First-principles data

| Crystal | Space group | Method | Result |
|---|---|---|---|
| TaMnNi | Imma | r²SCAN | ΔE<sub>hull</sub> 66 meV atom⁻¹; cohesive energy 5.46 eV/atom; DOS at E<sub>F</sub> 1.03 per eV per atom; Sommerfeld constant without mass enhancement 7.26 mJ/(mol K²); density 12.14 g cm⁻³; formation energy with SOC -0.180 eV/atom |
| Ca<sub>3</sub>LaIn<sub>4</sub> | R-3m | r²SCAN | ΔE<sub>hull</sub> 7 meV atom⁻¹; cohesive energy 3.07 eV/atom; DOS at E<sub>F</sub> 0.54 per eV per atom; Sommerfeld constant without mass enhancement 10.08 mJ/(mol K²); density 5.13 g cm⁻³ |